[DFT-r2SCAN] AgNa₅Ge₂S₇ [C2/c] (remark: without LO-TO splitting): highest zone-center phonon frequency = 415 cm-1
[optB88-vdW] Nb3Ru4In [R-3m]: calculated band gap = 0.0 eV
[DSH] BiNa₃Se₄ [I4̄2m]: calculated band gap = 2.5 eV
[r²SCAN+rVV10] Np₂Te₃ [R3̄m]: bulk modulus = 25 GPa
[DFT-HSE06] K₄HClBr₂ [P2/m]: formation energy = -1.5 eV/atom
[r²SCAN+U] FeSeO₄ [Pmn2₁]: bulk over shear modulus = 2.09, longitudinal sound speed = 5.30 km/s, transverse sound speed = 2.86 km/s, mean sound speed = 3.20 km/s, Debye temperature = 413 K, minimum lattice thermal conductivity = 1.2 W/(m K)
[DFT-r2SCAN] CoW₃B₃ [Cmcm]: field gradient Vzz (Co) = 3.05 ×10²¹ V/m², field gradient's asymmetry (Co) = 0.23, quadrupole coupling size (Co) = 31.0 MHz, highest NQR line (Co) = 6.60 MHz
[r²SCAN+rVV10] ordered LaTe₂Se₀.₅S₀.₅ [Amm2]: rms displacement at 298 K (Se, a) = 0.086 Å, rms displacement at 298 K (Se, b) = 0.086 Å, rms displacement at 298 K (Se, c) = 0.093 Å, rms displacement at 298 K (S, a) = 0.100 Å, rms displacement at 298 K (S, b) = 0.099 Å, rms displacement at 298 K (S, c) = 0.094 Å